First-principles data

compound	space group	case	method	remark	result
MgIn2S4 (magnesium indium sulfide)	P-1	-	r2SCAN+rVV10	-	compression modulus 41 GPa
NaTl2VCl6	C2/m	-	r2SCAN+U+rVV10	-	EFG tensor eigenvalue Vzz for V 7.15 ×10²¹ V/m²; V-site field-gradient asymmetry parameter 0.71; abs(CQ) for V 8.99 MHz; highest ν_NQR(V) 1.82 MHz
LiNb13O33	C2/m	+0.75% [100]/[010] shear strain	PBEsol	-	shear stress 0.101 GPa
ScZr3P2	I4mm	-	LAK	doubtful: it includes the strain energy of another functional's geometry	heat of formation -1.00 eV atom⁻¹
Ba2PtZrO6	Fm-3m	Tb on Pt's site, in the growth that favours it most	r2SCAN with HSE06 band edges	further charges may be stable	formation energy in the -1 charge state with the Fermi level at the valence band maximum 2.05 eV
LaMo2Si2C	P4/mmm	+2.4% [110] uniaxial strain, lateral dimensions fixed	HSE06	-	lowest optical phonon frequency at Γ (imaginary shown as negative) 116.5 cm-1
Bi7Ta3O18	P1	interstitial H	r2SCAN with HSE06 band edges	-	transition level (1+/1-) above Ev 2.73 eV; transition level (1+/1-) below Ec 0.94 eV
amorphous Sn–Ga–Al–Zn–O (16 at.% Sn, 13.8 at.% Ga, 4.9 at.% Al, 2.6 at.% Zn and 62.7 at.% O)	-	-	r2SCAN+rVV10	a learned potential made the glass	specific heat capacity in the harmonic approximation at 500 K 0.527 J/(g K); specific heat capacity in the harmonic approximation at 600 K 0.547 J/(g K)
NaY(BH4)4 (sodium yttrium borohydride)	C2221	-	r2SCAN	without LO-TO splitting	highest optical phonon frequency at Γ 2583 cm-1
V6GaSi	Pm-3	-	r2SCAN	-	elastic shear modulus 76.7 GPa; modulus of elasticity 203 GPa; ν 0.32; crystal density 6.39 g/cm3; bulk modulus under hydrostatic loading 193 GPa; elastic anisotropy (universal index) 0.23
CsK3H4	I4/mmm	-	r2SCAN+rVV10	-	distance between the nearest potassium and hydrogen atoms 2.70 Å; distance between the nearest cesium and hydrogen atoms 2.93 Å
Ag2CoV2S6	C2/m	-	r2SCAN	-	average Bader volume per Ag atom 25.5 Å^3; average Bader volume per Co atom 9.2 Å^3; average Bader volume per V atom 9.1 Å^3; average Bader volume per S atom 22.4 Å^3
CaNiPtO4	Imma	-	r2SCAN+U and HSE06	-	frequency ω of the strongest infrared-active mode 506 cm-1; intensity of the strongest IR band 872 km/mol; IR intensity summed over all modes 3536 km/mol; highest LO frequency of the IR-active modes 688 cm-1
Ti3NbMn4	Pmmm	-	r2SCAN	-	elastic stiffness C44 94.3 GPa; elastic stiffness C55 46.5 GPa; elastic stiffness C66 53.2 GPa
Zn5Al	C2/m	-	r2SCAN	-	Zn 3d orbital occupancy per atom 10; Zn 3d-band center vs. EF (occupied states) -7.91 eV; Al 3p orbital occupancy per atom 3.1; Al 3p-band center vs. EF (occupied states) -4.50 eV
Ca2PdGa7	P-4m2	-	r2SCAN	-	reflectance at a wavelength of 450 nm 60 %; reflectance at a wavelength of 550 nm 58 %; reflectance at a wavelength of 633 nm 60 %; reflectance at a wavelength of 650 nm 60 %